Computed values

Formula	Space group	System	Method	Remark	Formation energy with the Fermi level at midgap [eV]
titanite-type CaAlTaO5	-	missing oxygen atom (VO), Wyckoff site 8f, x = 0.19, y = 0.44, z = 0.91, optimal growth conditions for forming this defect	r2SCAN with HSE06 band edges	-	-0.68
spinel Y2MgS4	-	magnesium-on-yttrium antisite defect (MgY), defect formation energy minimized over growth conditions	r2SCAN with HSE06 band edges	-	0.72
rhombohedral Al3 N1 O3	R-3m, rhombohedral	magnesium dopant on an aluminum site (MgAl), at (0, 0, 0) on Wyckoff site 3a, growth optimized to form this defect	r2SCAN with HSE06 band edges	further charges may be stable	0.25
monoclinic P1 Ru1 Se1	P2_1/c, monoclinic	chlorine dopant on a selenium site (ClSe), defect formation energy minimized over growth conditions	r2SCAN with HSE06 band edges	-	1.29
monoclinic Nb2 O13 Se4	Pc, monoclinic	interstitial lithium atom (Li_i), defect formation energy minimized over growth conditions	r2SCAN with HSE06 band edges	further charges may be stable	0.29
antiperovskite Ca3BiN	-	carbon dopant on a nitrogen site (CN), defect formation energy minimized over growth conditions	r2SCAN with HSE06 band edges	-	1.14
monoclinic strontium gallium phosphide Sr3Ga2P4	C2/c, monoclinic	phosphorus self-interstitial (P_i), defect formation energy minimized over growth conditions	r2SCAN with HSE06 band edges	-	1.14
CaGa2As2	P63/mmc	O on As's site, in the growth that favours it most	r2SCAN with HSE06 band edges	further charges may be stable	1.37
orthorhombic barium indium gallium oxide Ba2InGaO5	Imma, orthorhombic	tin dopant on an indium site (SnIn), defect formation energy minimized over growth conditions	r2SCAN with HSE06 band edges	-	-0.47
MgSi2B12	Pnma	Sb on Si's site, site 4c at 0.42 0.25 0.1, in the growth that favours it most	r2SCAN with HSE06 band edges	further charges may be stable	0.93
orthorhombic As1 S3 Sc1	Pnma, orthorhombic	missing sulfur atom (VS), 4c site at fractional coordinates (0.3, 0.25, 0.21), growth optimized for forming this defect	r2SCAN+rVV10 with HSE06 band edges	-	1.19
rhombohedral S1 Se4 Zn5	R3m, rhombohedral	sulfur-on-selenium antisite defect (SSe), at (0, 0, 0.95) on Wyckoff site 3a, growth optimized to form this defect	r2SCAN with HSE06 band edges	-	0.08
monoclinic barium indium oxide BaIn2O4	P2_1/c, monoclinic	interstitial hydrogen atom (H_i), defect formation energy minimized over growth conditions	r2SCAN with HSE06 band edges	-	-0.35
tetragonal hafnium zirconium platinum antimonide Hf2ZrPt4Sb4	I-42m, tetragonal	nitrogen dopant on an antimony site (NSb), 4e site at (0, 0, 0.27), most favorable growth conditions for the defect	r2SCAN with HSE06 band edges	further charges may be stable	5.52
rhombohedral potassium thallium oxide KTlO2	R-3m, rhombohedral	thallium self-interstitial (Tl_i), defect formation energy minimized over growth conditions	r2SCAN with HSE06 band edges	further charges may be stable	2.75
orthorhombic barium aluminum oxide BaAl4O7	Pmn2_1, orthorhombic	silicon dopant on an aluminum site (SiAl), 4b site (0.12, 0.68, 0.48), under growth conditions most favorable to the defect	r2SCAN with HSE06 band edges	-	-1.19
monoclinic Ag2 Ge1 Hg1 S2 Te2	C2, monoclinic	nickel dopant on a germanium site (NiGe), defect formation energy minimized over growth conditions	r2SCAN+rVV10 with HSE06 band edges	further charges may be stable	1.18
monoclinic lanthanum tantalum oxide LaTa3O9	C2/m, monoclinic	missing tantalum atom (VTa), Wyckoff position 4i (0.42, 0, 0.26), at the chemical potential limit that most favours the defect	r2SCAN with HSE06 band edges	further charges may be stable	6.12
Ga2TeSe2	I41md	F on Te's site, in the growth that favours it most	r2SCAN+rVV10 with HSE06 band edges	-	1.99
monoclinic Ag1 Bi2 Cl1 Se3	P2_1/m, monoclinic	missing silver atom (VAg), defect formation energy minimized over growth conditions	r2SCAN+rVV10 with HSE06 band edges	further charges may be stable	0.09
dolomite-type MgSn(BO3)2	-	antimony dopant on a tin site (SbSn), defect formation energy minimized over growth conditions	r2SCAN with HSE06 band edges	-	-0.15
ZnMo2O7	P21	interstitial H, in the growth that favours it most	r2SCAN with HSE06 band edges	-	0.23
InGaS3	Cmc21	Mg on In's site, in the growth that favours it most	r2SCAN+rVV10 with HSE06 band edges	further charges may be stable	0.37
triclinic arsenic triselenide	P-1, triclinic	aluminum dopant on an arsenic site (AlAs), Wyckoff position 2i (0.39, 0.69, 0.67), at the chemical potential limit that most favours the defect	r2SCAN+rVV10 with HSE06 band edges	further charges may be stable	1.41
tetragonal bismuth oxysulfide	I4/mmm, tetragonal	missing sulfur atom (VS), defect formation energy minimized over growth conditions	r2SCAN with HSE06 band edges	further charges may be stable; By its imaginary polar vibration the perfect crystal would distort at 0 K, and these numbers are for the undistorted form	-0.49
orthorhombic calcium magnesium germanide CaMgGe	Pnma, orthorhombic	arsenic dopant on a germanium site (AsGe), defect formation energy minimized over growth conditions	r2SCAN with HSE06 band edges	further charges may be stable	0.30
orthorhombic strontium zirconate	Pnma, orthorhombic	zirconium-on-strontium antisite defect (ZrSr), defect formation energy minimized over growth conditions	r2SCAN with HSE06 band edges	further charges may be stable	-2.03
marcasite iron disulfide	-	fluorine dopant on a sulfur site (FS), defect formation energy minimized over growth conditions	r2SCAN with HSE06 band edges	-	2.03
BeCdGe2P4	I-4	Ge vacancy, site 2b at 0 0 0.5, in the growth that favours it most	r2SCAN with HSE06 band edges	further charges may be stable	1.50
half-Heusler TaCoSn	-	arsenic dopant on a tin site (AsSn), defect formation energy minimized over growth conditions	r2SCAN with HSE06 band edges	further charges may be stable	-0.31
orthorhombic Ga1 Mg2 N4 P1	Pmn2_1, orthorhombic	carbon dopant on a nitrogen site (CN), 4b site (0.22, 0.81, 0.09), under growth conditions most favorable to the defect	r2SCAN with HSE06 band edges	-	2.14
ThNI	P4/nmm	interstitial H, in the growth that favours it most	r2SCAN+rVV10 with HSE06 band edges	-	1.40